- Rh2NiFe7Ta2 in P21, pair in the middle configuration: HSE12s (remark: doubtful: it includes the strain energy of another functional's geometry) pairwise interaction energy ΔE_int (positive = repulsive) -0.093 eV
- InSc6YSiN7 in P1, two solute atoms near each other: r²SCAN+D3(BJ)-ATM (remark: doubtful: it includes the strain energy of another functional's geometry) pairwise interaction energy ΔE_int (positive = repulsive) -4.296 eV
- Zn3Cd4SeS6 in C2, dopants far apart: Stillinger-Weber (force field) pairwise interaction energy ΔE_int (positive = repulsive) -0.087 eV
- SnCd9Se8 in Cm, two solute atoms near each other: SOGGA (remark: doubtful: it includes the strain energy of another functional's geometry) pairwise interaction energy ΔE_int (positive = repulsive) -1.738 eV